At the r²SCAN+rVV10 level, SnSiO2F4 (P-1) shows a unit cell volume (16 atoms) of 172.2 Å³.